Formula; Space group; Functional; Permittivity at 633 nm (ε1); Permittivity at 633 nm (ε2)
Ba3InAlSi2; Imm2; r²SCAN; 8.2; 13